First-principles data

formula; symmetry; method; result
Fe4MoZr; F-43m; r²SCAN; "volume of the conventional unit cell (24 atoms) 336.0 Å³; volume per atom 14.00 Å³"
Ir2LaTi2; I4/mmm; HSE06; "unit cell volume 198.6 Å³; number of formula units Z 2"